Simulation summary

compound  space group  theory  remark  logarithmic derivative of the magnetic moment with respect to volume  modulus of hydrostatic compression [GPa]
Cr8P5 (chromium phosphide)  Amm2, orthorhombic  r²SCAN  -  1.57  85.2
TlV4O10 (thallium vanadium oxide)  P-1, triclinic  r2SCAN+U  -  0.12  46.1
Pd6PtAu  P4/mmm  r²SCAN  -  1.16  188
Ti2PtCu  P21/m  r²SCAN  -  1.77  161
ErFe6Ge6  P6/mmm  r²SCAN  4f moments left out  0.87  129
BaLaMg2Co intermetallic  P4/mmm, tetragonal  r²SCAN  -  5.05  30.0
InMo4S8 (indium molybdenum sulfide)  F-43m, cubic  r²SCAN  -  0.49  91.8
Co5Ir intermetallic  C2/m, monoclinic  r²SCAN  -  0.45  217
MnAu6Zn8 intermetallic  R-3, rhombohedral  r²SCAN  -  0.24  107
FeCo4  C2/m  r²SCAN  -  0.43  202
FeRu6Ga5  Cmmm  r²SCAN  -  1.69  227
Ti3FeAl3Si2 (titanium iron aluminum silicide)  P-62m, hexagonal  r²SCAN  -  6.03  131
Sr2Ca6RhAg intermetallic  Fm-3m, cubic  r²SCAN  -  0.23  23.1
CuFeAlO4 (copper iron aluminum oxide)  P4122, tetragonal  r2SCAN+U  -  0.09  178
MoFeB  Pnma  r²SCAN  -  2.07  263
VCoRuAl intermetallic  F-43m, cubic  r²SCAN  -  1.63  218